Crystal	Symmetry	System	Functional	Remark	Result
AgCd2GaSe4	I-42m	Se vacancy, in the growth that favours it most	r2SCAN+rVV10 with HSE06 band edges	-	energy of formation for net charge +2 with the electron chemical potential at the VBM 1.09 eV; energy of formation for net charge 0 with the electron chemical potential at the VBM 2.17 eV; energy of formation for net charge -1 with the electron chemical potential at the VBM 3.67 eV; energy of formation for net charge -2 with the electron chemical potential at the VBM 5.50 eV
Bi2TeS2	R3m	S self-interstitial (S_{i}), growth conditions most conducive to defect formation	r2SCAN+rVV10 with HSE06 band edges	further charges may be stable	energy of formation for net charge +2 with the electron chemical potential at the VBM 0.62 eV; energy of formation for net charge +1 with the electron chemical potential at the VBM 1.16 eV; energy of formation for net charge 0 with the electron chemical potential at the VBM 1.33 eV; energy of formation for net charge -2 with the electron chemical potential at the VBM 4.49 eV
bismuth phosphate	P21/m	Bi vacancy (V_{Bi}), growth conditions most conducive to defect formation	r2SCAN with HSE06 band edges	-	energy of formation for net charge +1 with the electron chemical potential at the VBM 5.08 eV; energy of formation for net charge 0 with the electron chemical potential at the VBM 6.11 eV; energy of formation for net charge -1 with the electron chemical potential at the VBM 6.87 eV; energy of formation for net charge -2 with the electron chemical potential at the VBM 7.53 eV; energy of formation for net charge -3 with the electron chemical potential at the VBM 9.66 eV
Bi4Se3S3	Pmc21	S-on-Se antisite (S_{Se}), Wyckoff position 2a at (0, 0.38, 0.54), chemical potentials most favourable to the defect	r2SCAN+rVV10 with HSE06 band edges	further charges may be stable	energy of formation for net charge +2 with the electron chemical potential at the VBM -0.76 eV; energy of formation for net charge 0 with the electron chemical potential at the VBM 0.00 eV
β-BaHfP2O8	-	N substitutional on O (N_{O}), Wyckoff position 6i (0.18, 0.82, 0.33), at the chemical potential limit that most favours the defect	r2SCAN with HSE06 band edges	The perfect crystal gains by a distortion that a defect or a carrier set off in another calculation, so it is probably unstable at 0 K, and these numbers are for the undistorted form	energy of formation for net charge 0 with the electron chemical potential at the VBM 2.44 eV; energy of formation for net charge -1 with the electron chemical potential at the VBM 4.93 eV
beta-silicon triboride	-	B vacancy (V_{B}), 8h position, fractional coordinates 0, 0.07, 0.73, optimal growth conditions for forming this defect	r2SCAN with HSE06 band edges	further charges may be stable	energy of formation for net charge +1 with the electron chemical potential at the VBM 3.17 eV; energy of formation for net charge -1 with the electron chemical potential at the VBM 4.09 eV
bixbyite scandium oxide	-	interstitial Al atom (Al_{i}), growth conditions most conducive to defect formation	r2SCAN with HSE06 band edges	-	energy of formation for net charge +3 with the electron chemical potential at the VBM -8.17 eV; energy of formation for net charge 0 with the electron chemical potential at the VBM 5.22 eV; energy of formation for net charge -1 with the electron chemical potential at the VBM 10.29 eV
Mg2Ge3O8	C2/m	Fe substitutional on Mg (Fe_{Mg}), growth conditions most conducive to defect formation	r2SCAN with HSE06 band edges	-	energy of formation for net charge +2 with the electron chemical potential at the VBM -3.60 eV; energy of formation for net charge +1 with the electron chemical potential at the VBM -2.85 eV; energy of formation for net charge -1 with the electron chemical potential at the VBM 6.42 eV
rubidium tetracyanoplatinate	Imma	P substitutional on N (P_{N}), 8g site (0.25, 0.53, 0.25), chemical potentials set by the decomposition products	r2SCAN with HSE06 band edges	-	energy of formation for net charge +2 with the electron chemical potential at the VBM 3.73 eV; energy of formation for net charge +1 with the electron chemical potential at the VBM 3.32 eV; energy of formation for net charge 0 with the electron chemical potential at the VBM 3.98 eV
SnGa4S7	Pc	S vacancy (V_{S}), Wyckoff position 2a at (0.36, 0.42, 0.69), chemical potentials most favourable to the defect	r2SCAN with HSE06 band edges	-	energy of formation for net charge +2 with the electron chemical potential at the VBM -0.48 eV; energy of formation for net charge 0 with the electron chemical potential at the VBM 1.11 eV; energy of formation for net charge -1 with the electron chemical potential at the VBM 3.55 eV; energy of formation for net charge -2 with the electron chemical potential at the VBM 6.06 eV; energy of formation for net charge -3 with the electron chemical potential at the VBM 9.76 eV; energy of formation for net charge -4 with the electron chemical potential at the VBM 13.17 eV
zinc telluride	-	Cu substitutional on Zn (Cu_{Zn}), growth conditions most conducive to defect formation	r2SCAN+rVV10 with HSE06 band edges	-	energy of formation for net charge 0 with the electron chemical potential at the VBM 0.60 eV; energy of formation for net charge -1 with the electron chemical potential at the VBM 0.91 eV
Ca3SrGe2	Pmc21	La substitutional on Ca (La_{Ca}), Wyckoff site 2b, x = 0.5, y = 0.43, z = 0.04, growth conditions minimizing the defect formation energy	r2SCAN with HSE06 band edges	-	energy of formation for net charge +1 with the electron chemical potential at the VBM -0.43 eV; energy of formation for net charge -1 with the electron chemical potential at the VBM 1.39 eV